| Formula | Space group | Case | Method | Remark | Result |
|---|---|---|---|---|---|
| orthorhombic MnO₃Sr₂ | Immm | - | LDA | doubtful: it includes the strain energy of another functional's geometry | formation enthalpy -2.83 eV atom⁻¹ |
| Zr6Bi2P | P-62m | - | r²SCAN | - | shortest Zr–P distance 2.66 Å; shortest Zr–Bi distance 3.01 Å |
| LaPd8Al4 | I4/mmm | - | r²SCAN | - | formation enthalpy -0.83 eV atom⁻¹ |
| D019 Al₃Ti | - | - | r²SCAN | - | volume-normalised absorption cross-section of a small spherical particle in water over 400–700 nm 10 μm²/μm³; volume-normalised absorption cross-section of a small spherical particle in water over 700–1350 nm 5.0 μm²/μm³ |
| cubic BiHoNi | F4̄3m | at 600 K | r²SCAN | - | frequency ω at which the normalized cumulative κL of 100 nm grains reaches 50% 73 1/cm; frequency ω at which the normalized cumulative κL of 100 nm grains reaches 90% 120 1/cm |
| amorphous TiO2 | - | Au on Ti's site, mean over sites | HSE06 | this method failed its lab check; a learned potential made the glass | transition level (-/3-) above Ev 2.65 eV; transition level (-/3-) below Ec 1.59 eV |
| hexagonal La₅PSi₃ | P6₃/mcm | - | r²SCAN | - | ρ × λ (worst axis) 794 ×10⁻¹⁶ Ω m² |
| hexagonal CuLa₃Se₇Sn | P6₃ | +1.2% biaxial strain in the (0001) plane | r²SCAN | without LO-TO splitting | ω_max(Γ) 263 1/cm |
| CaRu4As12 | Im-3 | - | r²SCAN | - | average volume per atom 18.3 Å³ per atom |
| trigonal AsCaMg₂P | P3m1 | - | HSE06 | - | average volume per atom 22.4 Å³ per atom |
| orthorhombic AlGeMnO₅ | Pnnm | - | r²SCAN+SOC | - | magnetic anisotropy energy density 0.67 MJ/m³; magneto-crystalline anisotropy energy E_MCA 0.41 meV per magnetic atom |
| monoclinic C₂H₇NS | Cc | - | HSE06 | doubtful: it includes the strain energy of another functional's geometry | formation enthalpy -0.22 eV atom⁻¹ |
| orthorhombic CuRbSe₂Zn | Cmme | - | HISS | - | bulk modulus 21 GPa |
| monoclinic Ga₂O₃ | - | Si_Ga-Zn_Ga complex | r²SCAN | - | lowest energy found relative to the nearest-neighbour configuration for defects 4.34 Å apart in charge state 0 0.30 eV |
| 6H-SrIrO3 | C2/c | - | r²SCAN | - | saturation magnetization 0.18 T; spin polarization of the density of states at the Fermi level -79 % |
| cubic Al₁₂W | Im3̄ | Be_Al defect, 4.17% Be | r²SCAN | - | density of electronic states g(E) within roughly 0.4 eV on either side of the Fermi level 0.354 states/eV per atom |
| tetragonal BiCa₂Pt₄Sn₃ | P4̄m2 | - | r²SCAN | - | N(EF) with SOC 0.43 per eV per atom |
| orthorhombic Al₅Fe₆Mo | Immm | - | r²SCAN | - | N(EF) 0.56 per eV per atom |
| hexagonal AuCaLa | P6̄2m | - | r²SCAN | - | partial DOS of Ca 3d states at EF per eV and Ca atom 0.59; partial DOS of La 5d states at EF per eV and La atom 1.52; partial DOS of La 4f states at EF per eV and La atom 0.12; partial DOS of Au 5d states at EF per eV and Au atom 0.077 |
| Ba3InHf2O9 | P-3m1 | - | r²SCAN | - | average atomic basin volume of barium from Bader analysis 22.6 Å^3; average atomic basin volume of indium from Bader analysis 11.0 Å^3; average atomic basin volume of hafnium from Bader analysis 9.7 Å^3; average atomic basin volume of oxygen from Bader analysis 13.8 Å^3 |
| monoclinic Mo₃Nb₆Rh | P2₁/m | - | r²SCAN | - | calculated band gap Eg 0.00 eV |
| cubic CNi₆W₆ | Fd3̄m | - | r²SCAN | - | plasma frequency 2.08 eV; square root of the mean-square Fermi velocity 1.58 ×10⁵ m/s; interconnect figure of merit ρλ 19.7 ×10⁻¹⁶ Ω m² |
| a-Zr₂Al₂O₇ | - | C_O defect, mean over sites | HSE06 | this method missed its lab check; a learned potential made the glass; only 1 of 6 sites gave a value | vertical transition level (0 → -1) relative to the valence band maximum 5.71 eV; vertical charge transition level below the CBM, charge 0 to -1 -0.17 eV |
| tetragonal Cs₃F₆Y | I4/mmm | - | r²SCAN0 | - | clamped-ion dielectric permittivity ε(∞) 1.99; min. optical phonon freq. (Γ point) -112 1/cm; highest phonon frequency at Γ with the non-analytical term correction 492 1/cm |
| AlB2-type B₂Ta | - | - | HSE06 | - | density of electronic states g(E) within roughly 0.4 eV on either side of the Fermi level 0.290 states/eV per atom |
| rhombohedral AsF₃O₄Sn₃ | R3 | - | SevenNet-0 (machine-learned potential) | - | bulk modulus 9 GPa |
| orthorhombic ordered Mg₀.₅Cd₀.₂₅Hg₀.₂₅S₀.₅Se₀.₅ | Pmm2 | -1.5% biaxial strain in the (010) plane | PBEsol | without LO-TO splitting | ω_max(Γ) 348 1/cm |
| orthorhombic Ag₄V | Fmmm | - | BEEF-vdW | - | calculated band gap Eg 0.00 eV |
| Sc2GeTe4 | C2/m | interstitial Sc | r²SCAN+rVV10 with HSE06 band edges | further charges may be stable | number of unpaired electrons per defect of charge +3 0.00; number of unpaired electrons per defect of charge +2 1 |
| orthorhombic BaCuLaSTe₂ | Cmcm | - | r²SCAN+rVV10 | - | me* along a 0.33 m0; me*[010] 0.60 m0; electron effective mass along [001] 0.84 m0 |
| cubic AgGaLaSc | F4̄3m | - | r²SCAN | - | spectral position of the reflectivity minimum 560 nm; reflectance at the dip minimum 42 % |
| Rb2SiAs2 | Ibam | - | HSE06+SOC | - | intrinsic σ/τ along the a axis at 900 K 0.00010 ×10¹⁸ per Ω m s; ratio of b-axis electrical conductivity to relaxation time at 900 K without doping 6.2e-05 ×10¹⁸ per Ω m s; c-axis electrical conductivity per relaxation time σ/τ of the undoped material at 900 K 0.00046 ×10¹⁸ per Ω m s |